InLaS$_2$ in R$\bar{3}$m, No. 166 was studied in r2SCAN meta-GGA, where its cell volume (hexagonal axes) equals 348.2 Å³ and its number of atoms in the cell equals 12. Within PET-OMAD-S (machine-learned potential), IrPdGe in P4/nmm is found to have a cell volume of 92.23 Å³ and a number of atoms in the cell of 6. GeNb$_4$Se$_4$Si$_3$ in I$\bar{4}$2m, No. 121 was studied in r2SCAN+D3(BJ), where its unit cell volume equals 441.4 Å³ and its number of atoms in the cell equals 24. Within r2SCAN meta-GGA, FeNi$_7$Pt$_4$ in P$\bar{1}$, No. 2 is found to have a volume of the conventional unit cell (12 atoms) of 149.3 Å³. Ni$_3$PtSi$_4$ in R3, No. 146 was studied in DFT (PBEsol), where its conventional cell volume (hexagonal axes) equals 289.9 Å³ and its number of atoms in the cell equals 24. Within r2SCAN+rVV10, Sb$_2$SeSr$_4$ in Cc, No. 9 is found to have a cell volume V of 938.6 Å³ and a number of formula units Z of 4. Within rVV10, Cl$_2$Cr in P2$_1$, No. 4 is found to have a unit cell volume of 136.3 Å³ and a number of formula units Z of 2. Within HSE06 hybrid DFT, B$_3$BeThW in Pbam, No. 55 is found to have a unit cell volume of 286.6 Å³ and a number of formula units Z of 4. Within DFT-LDA, Cu$_3$Ti$_4$ in P6/mmm, No. 191 is found to have a volume of the conventional unit cell (7 atoms) of 95.14 Å³ and a volume per atom of 13.59 Å³. B$_2$Pt in Pmmn, No. 59 was studied in PET-MAD-S 1.6 (machine-learned potential), where its unit cell volume (Z = 2) equals 59.19 Å³. Within r2SCAN meta-GGA, Al$_3$Mg$_2$Pt$_4$ in Cmce, No. 64 is found to have a volume of the unit cell (36 atoms) of 587.9 Å³ and a volume per atom of 16.33 Å³. Cs$_4$NiO$_5$ in P$\bar{1}$, No. 2 was studied in r2SCAN+U, where its volume of the unit cell (Z = 2) equals 490.2 Å³ and its volume per atom equals 24.51 Å³. Within r2SCAN+D3(BJ), S$_3$TeVW in P3m1, No. 156 is found to have a conventional cell volume of 116.2 Å³ and a number of formula units Z of 1. Cu$_2$Si$_2$Th in P4/nmm, No. 129 was studied in PET-MAD-S 1.6 (machine-learned potential), where its volume of the conventional unit cell (Z = 2) equals 164.8 Å³ and its volume per atom equals 16.48 Å³. Within DFT (PBE), rocksalt NZr in Fm$\bar{3}$m, No. 225 is found to have a volume of the unit cell of 96.84 Å³ and a number of atoms in the cell of 8. Within PET-OMAD-S (machine-learned potential), AgBiSiSe4 in P1 is found to have a volume of the conventional unit cell (Z = 3) of 558.9 Å³. Al$_3$CrO$_8$Zn$_2$ in R$\bar{3}$m, No. 166 was studied in HSE06 hybrid DFT, where its cell volume V (hexagonal axes, Z = 3) equals 404.9 Å³. F$_7$MnV in C2/m, No. 12 was studied in r2SCAN+U, where its conventional cell volume equals 508.3 Å³ and its number of formula units Z equals 4. Ag$_3$Ir$_4$W in I4/mmm, No. 139 was studied in HSE06 hybrid DFT, where its volume of the unit cell (16 atoms) equals 245.1 Å³ and its volume per atom equals 15.32 Å³. AgCd2GaS4 in Pmn21 was studied in r2SCAN+rVV10, where its unit-cell volume (16 atoms) equals 370.1 Å³. Within DFT (PBEsol), Mn$_{12}$N$_5$Ti$_{12}$ in F$\bar{4}$3m, No. 216 is found to have a volume of the unit cell (116 atoms) of 1335 Å³. Within r2SCAN meta-GGA, C$_2$NNbTa$_5$ in P1, No. 1 is found to have a unit cell volume (Z = 1) of 122.8 Å³. Be2SiC2 in P42/nmc was studied in r2SCAN meta-GGA, where its unit cell volume (Z = 2) equals 82.00 Å³. CoGe$_2$IrLa in I$\bar{4}$m2, No. 119 was studied in r2SCAN-L, where its cell volume equals 180.8 Å³ and its number of formula units Z equals 2.